Simulation summary

rhombohedral F12 Fr2 Li1 Rh3 [R-3m] by r²SCAN → formation energy relative to the convex hull 0.0 meV atom⁻¹, ρ_calc 5.81 g cm⁻³, formation energy E_f calculated with spin–orbit coupling (SOC) -2.282 eV/atom
NaSr2SbO [P4/mmm] by r2SCAN+rVV10 → formation energy relative to the convex hull 14 meV atom⁻¹, E_coh 3.95 eV/atom, ρ_calc 4.59 g cm⁻³, formation energy E_f calculated with spin–orbit coupling (SOC) -1.820 eV/atom
triclinic C17H15FO3S [P-1] by r2SCAN+rVV10 → formation energy relative to the convex hull 217 meV atom⁻¹, E_coh 5.04 eV/atom, ρ_calc 1.49 g cm⁻³
C16H17NO2S [P-1] by r2SCAN+rVV10 → formation energy relative to the convex hull 171 meV atom⁻¹, E_coh 4.91 eV/atom, ρ_calc 1.44 g cm⁻³
rhombohedral Br8 Cs3 Na3 Pb1 [R-3m] by r2SCAN+rVV10 → formation energy relative to the convex hull 54 meV atom⁻¹, E_coh 3.09 eV/atom, ρ_calc 3.98 g cm⁻³, formation energy E_f calculated with spin–orbit coupling (SOC) -1.692 eV/atom
KTP-type AgTiO(PO4) by r²SCAN → formation energy relative to the convex hull 17 meV atom⁻¹, E_coh 5.51 eV/atom, ρ_calc 4.27 g cm⁻³
Na2Ca3US6 [C2/m] by r²SCAN → formation energy relative to the convex hull 17 meV atom⁻¹, E_coh 4.71 eV/atom, ρ_calc 3.59 g cm⁻³, formation energy E_f calculated with spin–orbit coupling (SOC) -2.073 eV/atom
K5O2Cl [I4/mcm] by r²SCAN → formation energy relative to the convex hull 35 meV atom⁻¹, E_coh 2.80 eV/atom, ρ_calc 2.30 g cm⁻³
C13H14Cl2N2Pb [P21/m] by r2SCAN+rVV10 → formation energy relative to the convex hull 153 meV atom⁻¹, E_coh 4.80 eV/atom, ρ_calc 2.30 g cm⁻³, formation energy E_f calculated with spin–orbit coupling (SOC) -0.162 eV/atom
monoclinic As1 Fr1 Se3 [P21] by r2SCAN+rVV10 → formation energy relative to the convex hull 0.0 meV atom⁻¹, ρ_calc 5.17 g cm⁻³, formation energy E_f calculated with spin–orbit coupling (SOC) -0.591 eV/atom
Li2AgNiCl6 [P1] by r2SCAN+U → formation energy relative to the convex hull 45 meV atom⁻¹, ρ_calc 3.26 g cm⁻³
rhombohedral Eu2 I2 Se1 [R-3m] by r2SCAN+rVV10 → formation energy relative to the convex hull 23 meV atom⁻¹, E_coh 4.11 eV/atom, ρ_calc 5.80 g cm⁻³, formation energy E_f calculated with spin–orbit coupling (SOC) -2.018 eV/atom